Simulation summary

Crystal & Space group & System & Method & Remark & Result \\
\hline
tetragonal AsScY & P4/nmm & - & r²SCAN & - & first-neighbor distance r(Sc–Sc) 2.91 Å; closest Sc–As contact distance 2.92 Å; closest Y–As contact distance 3.00 Å \\
trigonal MnPb₂S₁₄Tm₆ & P3 & - & r²SCAN & - & mean atomic volume 21.7 Å3/atom \\
orthorhombic Al₅Co₂NiPt₂ & Amm2 & +2.4% uniaxial strain parallel to [010] & r²SCAN & - & magnetic moment per atom 0.17 Bohr magnetons per atom \\
tetragonal CGeSi & I4̄m2 & (100) facet, film thickness 10.0 Å & r²SCAN & - & DOS near E_F (about ±0.2 eV) 0.169 states/eV per atom \\
tetragonal AuCs₅O₂Se & P4/mmm & neutral missing selenium atom, 36-atom supercell, referenced to the pure elements & PET-OMat-S (machine-learned potential) & - & E_f 3.73 eV \\
tetragonal cadmium indium selenide (CdIn₂Se₄) & I4̄2m & evaluated at temperature T = 300 K & r2SCAN+rVV10 & - & phonon thermal conductivity 4.3 W/m·K; isotope-pure lattice thermal conductivity (LTC) 4.4 W/m·K; lattice thermal conductivity κ_L for 100 nm grains 2.7 W/m·K; lattice component of thermal diffusivity 3.1 mm²/s; ρc_v 1.40 MJ/(m³ K); specific-heat-weighted anharmonic phonon linewidth in percent of frequency 1.1 \\
monoclinic lead dioxide (PbO₂) & C2/m & at a pressure of 6 GPa & PBEsol & - & frequency of the lowest Γ-point optical mode (negative values denote imaginary frequencies) 76.08 cm-1 \\
tetragonal MoNNb & P4/nmm & - & r²SCAN & - & frequency of the lowest Γ-point optical mode (negative values denote imaginary frequencies) 141.7 cm-1 \\
monoclinic O₁₂Sr₃Ti₅ & C2/c & - & HSE06 & - & calculated E_g 2.37 eV \\
Ca4As3 & Pbam & S on As's site, site 8i at 0.16 0.18 0.23 & HSE06 & further charges may be stable & donor level (+1/0) above E_v 1.04 eV; donor level (+1/0) below E_c 0.08 eV \\
monoclinic F₅Mg₄N & C2/m & - & r²SCAN & - & E_hull 93 meV/atom; E_coh 4.63 eV atom⁻¹; crystal density 3.05 g/cc \\
monoclinic Br₆H₂Ir & C2/c & - & r2SCAN+rVV10 & - & m_e* (9° from a*) 11 mₑ; effective electron mass in the b direction 11 mₑ; effective mass m_n* for electrons 9° away from the c axis 24 mₑ \\